Formula, Symmetry, Functional, Result
CrGaIn₂O₆, R3, r2SCAN+U, convex hull distance ΔE_hull 45 meV per atom; D_calc 6.76 g/cm3
Ti3O4, Fmm2, r2SCAN+U, convex hull distance ΔE_hull 65 meV per atom; D_calc 4.70 g/cm3
NbAgFr₂S₄, Fddd, r2SCAN+rVV10, convex hull distance ΔE_hull 0.0 meV per atom; D_calc 4.87 g/cm3; formation energy E_f calculated with spin–orbit coupling (SOC) -1.201 eV/atom
GaCu₂LaCa₂O₇, Ima2, r²SCAN, convex hull distance ΔE_hull 47 meV per atom; energy of cohesion 5.31 eV/atom; D_calc 5.29 g/cm3
ordered K₀.₅Na₀.₅BH₄, R-3m, r²SCAN, convex hull distance ΔE_hull 1 meV per atom; energy of cohesion 3.17 eV/atom; D_calc 1.24 g/cm3
RaTiO3, Pm-3m, r²SCAN, convex hull distance ΔE_hull 28 meV per atom; energy of cohesion 6.20 eV/atom; D_calc 8.04 g/cm3; formation energy E_f calculated with spin–orbit coupling (SOC) -3.261 eV/atom
N₂H₈OsBr₆, I4/mmm, r2SCAN+rVV10, convex hull distance ΔE_hull 0.0 meV per atom; energy of cohesion 3.19 eV/atom; D_calc 4.33 g/cm3; formation energy E_f calculated with spin–orbit coupling (SOC) -0.501 eV/atom
Rb2ThI5Br, I4mm, r2SCAN+rVV10, convex hull distance ΔE_hull 33 meV per atom; energy of cohesion 3.49 eV/atom; D_calc 4.59 g/cm3; formation energy E_f calculated with spin–orbit coupling (SOC) -1.616 eV/atom